Crystal; Symmetry; System; Method; Remark; Result
L-SbOF; Pnma; electrons; HSE06+SOC; -; "thermoelectric power at 900 K and a carrier density of 1e+18 cm⁻³ -700 μV/K; thermoelectric power at 900 K and a carrier density of 1e+19 cm⁻³ -502 μV/K; thermoelectric power at 900 K and a carrier density of 1e+20 cm⁻³ -307 μV/K; thermoelectric power at 900 K and a carrier density of 1e+21 cm⁻³ -140 μV/K"
K3SiTe3; C2/m; negative charge carriers (e⁻); r2SCAN+SOC; -; "thermoelectric power at 900 K and a carrier density of 1e+18 cm⁻³ -644 μV/K; thermoelectric power at 900 K and a carrier density of 1e+19 cm⁻³ -446 μV/K; thermoelectric power at 900 K and a carrier density of 1e+20 cm⁻³ -252 μV/K; thermoelectric power at 900 K and a carrier density of 1e+21 cm⁻³ -80 μV/K"
Zn2(BO3)(OH); P21; negative charge carriers (e⁻); HSE06+SOC; -; "thermoelectric power at 900 K and a carrier density of 1e+18 cm⁻³ -542 μV/K; thermoelectric power at 900 K and a carrier density of 1e+19 cm⁻³ -345 μV/K; thermoelectric power at 900 K and a carrier density of 1e+20 cm⁻³ -162 μV/K"
magnesium fluosilicate; R-3; valence-band holes; HSE06+SOC; The holes are so heavy that they may hop rather than move in bands, which the calculation assumes; "thermoelectric power at 900 K and a carrier density of 1e+18 cm⁻³ 934 μV/K; thermoelectric power at 900 K and a carrier density of 1e+19 cm⁻³ 736 μV/K; thermoelectric power at 900 K and a carrier density of 1e+20 cm⁻³ 538 μV/K; thermoelectric power at 900 K and a carrier density of 1e+21 cm⁻³ 339 μV/K"
PdIn6Ga2O8; Fm-3m; valence-band holes; HSE06+SOC; The holes are so heavy that they may hop rather than move in bands, which the calculation assumes; "thermoelectric power at 900 K and a carrier density of 1e+18 cm⁻³ 889 μV/K; thermoelectric power at 900 K and a carrier density of 1e+19 cm⁻³ 691 μV/K; thermoelectric power at 900 K and a carrier density of 1e+20 cm⁻³ 492 μV/K; thermoelectric power at 900 K and a carrier density of 1e+21 cm⁻³ 291 μV/K"
BaTa2O3(AsO4)2; R-3m; valence-band holes; HSE06+SOC; -; "thermoelectric power at 900 K and a carrier density of 1e+18 cm⁻³ 833 μV/K; thermoelectric power at 900 K and a carrier density of 1e+19 cm⁻³ 635 μV/K; thermoelectric power at 900 K and a carrier density of 1e+20 cm⁻³ 436 μV/K; thermoelectric power at 900 K and a carrier density of 1e+21 cm⁻³ 239 μV/K"
BaSn2O3; Imma; negative charge carriers (e⁻); HSE06+SOC; -; "thermoelectric power at 900 K and a carrier density of 1e+18 cm⁻³ -605 μV/K; thermoelectric power at 900 K and a carrier density of 1e+19 cm⁻³ -409 μV/K; thermoelectric power at 900 K and a carrier density of 1e+20 cm⁻³ -218 μV/K; thermoelectric power at 900 K and a carrier density of 1e+21 cm⁻³ -66 μV/K"
YZn3N3; P63/mmc; valence-band holes; r2SCAN+SOC; The undoped crystal's own electrons and holes change the coefficient by 10 μV/K or more up to 10¹⁸ per cm³ at 900 K, and the second set's often at heavier doping and lower temperature too. Those values hang on the gap, and on giving electrons and holes the same relaxation time. r2SCAN usually makes a gap too narrow. HSE06 gives these bands a gap of 1.84 eV; "thermoelectric power at 900 K and a carrier density of 1e+18 cm⁻³ 587 μV/K; thermoelectric power at 900 K and a carrier density of 1e+19 cm⁻³ 491 μV/K; thermoelectric power at 900 K and a carrier density of 1e+20 cm⁻³ 295 μV/K; thermoelectric power at 900 K and a carrier density of 1e+21 cm⁻³ 104 μV/K"